First-principles data

Formula  Symmetry  Functional  Result
Sr2Pt3Zn5  Ibam  DFT-r2SCAN  Pt–Zn nearest-neighbor distance 2.51 Å; Sr–Zn nearest-neighbor distance 3.18 Å
tetragonal La₂AuIn₇  P4mm  DFT-r2SCAN  Au–In nearest-neighbor distance 2.62 Å; minimum In–In interatomic distance 2.72 Å; La–In nearest-neighbor distance 3.57 Å
tetragonal BaAg₂Bi₂  I4/mmm  r2SCAN+rVV10  Ag–Bi nearest-neighbor distance 2.90 Å; Ba–Bi nearest-neighbor distance 3.76 Å
cubic Pu₃SnH  Pm3̄m  DFT-r2SCAN  Pu–H nearest-neighbor distance 2.42 Å; Pu–Sn nearest-neighbor distance 3.42 Å
tetragonal HfPt₉Sn₂  P4/mmm  DFT-r2SCAN  Hf–Pt nearest-neighbor distance 2.81 Å; minimum Pt–Pt interatomic distance 2.81 Å; Pt–Sn nearest-neighbor distance 2.84 Å
monoclinic TiP₄  C2/c  DFT-r2SCAN  minimum P–P interatomic distance 2.19 Å; Ti–P nearest-neighbor distance 2.47 Å
rhombohedral TlNdS₂  R3̄m  r2SCAN+rVV10  Nd–S nearest-neighbor distance 2.85 Å; Tl–S nearest-neighbor distance 3.23 Å
rhombohedral BaRhZn₂  R3m  DFT-r2SCAN  Rh–Zn nearest-neighbor distance 2.54 Å; minimum Zn–Zn interatomic distance 2.60 Å; Ba–Zn nearest-neighbor distance 3.16 Å
cubic TaNi₄Pd  F4̄3m  DFT-r2SCAN  minimum Ni–Ni interatomic distance 2.33 Å; Ni–Pd nearest-neighbor distance 2.74 Å; Ta–Ni nearest-neighbor distance 2.74 Å
trigonal TlSrTbBr₆  P3̄1c  r2SCAN+rVV10  Tb–Br nearest-neighbor distance 2.81 Å; Sr–Br nearest-neighbor distance 3.03 Å; Tl–Br nearest-neighbor distance 3.28 Å
cubic Li₄Au₃F₁₂  Im3̄  DFT-r2SCAN  Au–F nearest-neighbor distance 2.00 Å; Li–F nearest-neighbor distance 2.05 Å
monoclinic Ca₂CeMoO₆  P2₁/c  r2SCAN+U  Mo–O nearest-neighbor distance 2.02 Å; Ce–O nearest-neighbor distance 2.18 Å; Ca–O nearest-neighbor distance 2.34 Å
rhombohedral Mg₃Zn₈Al  R3m  DFT-r2SCAN  minimum Zn–Zn interatomic distance 2.54 Å; Zn–Al nearest-neighbor distance 2.95 Å; Mg–Zn nearest-neighbor distance 2.96 Å
KSbBrF3  P-1  DFT-r2SCAN  Sb–F nearest-neighbor distance 1.97 Å; K–F nearest-neighbor distance 2.68 Å; Sb–Br nearest-neighbor distance 3.06 Å
rhombohedral YPd₂CuAl₄  R3̄m  DFT-r2SCAN  Cu–Al nearest-neighbor distance 2.47 Å; Pd–Al nearest-neighbor distance 2.52 Å; Y–Al nearest-neighbor distance 3.06 Å
tetragonal MnFe₂SnN  P4/mmm  DFT-r2SCAN  Fe–N nearest-neighbor distance 1.96 Å; Mn–N nearest-neighbor distance 2.06 Å; Mn–Sn nearest-neighbor distance 2.77 Å
La2CoFeO6  R-3  r2SCAN+U  Co–O nearest-neighbor distance 1.93 Å; Fe–O nearest-neighbor distance 1.99 Å; La–O nearest-neighbor distance 2.43 Å
La2C2O  C2/c  DFT-r2SCAN  minimum C–C interatomic distance 1.32 Å; La–O nearest-neighbor distance 2.49 Å
CoRuO4  Pnc2  r2SCAN+U  Ru–O nearest-neighbor distance 1.88 Å; Co–O nearest-neighbor distance 1.97 Å
monoclinic BaTbMn₂O₆  P2₁/c  r2SCAN+U  Mn–O nearest-neighbor distance 1.91 Å; Tb–O nearest-neighbor distance 2.37 Å; Ba–O nearest-neighbor distance 2.60 Å
rhombohedral Li₄Mn₃VS₈  R3̄m  DFT-r2SCAN  V–S nearest-neighbor distance 2.44 Å; Mn–S nearest-neighbor distance 2.46 Å; Li–S nearest-neighbor distance 2.60 Å
monoclinic Rb₂CaV₂O₇  P2₁/c  DFT-r2SCAN  V–O nearest-neighbor distance 1.67 Å; Ca–O nearest-neighbor distance 2.32 Å; Rb–O nearest-neighbor distance 2.95 Å
orthorhombic RbPtSi  Cmce  DFT-r2SCAN  Pt–Si nearest-neighbor distance 2.26 Å; Rb–Si nearest-neighbor distance 3.67 Å
orthorhombic K₂Cu(CO₃)₂  Fdd2  DFT-r2SCAN  C–O nearest-neighbor distance 1.26 Å; Cu–O nearest-neighbor distance 1.93 Å; K–O nearest-neighbor distance 2.68 Å